First-principles data

1. B2NP (space group P-4m2): GFN1-xTB (tight binding) unit-cell volume 70.11 Å³, number of formula units Z 2, volume per atom 8.764 Å³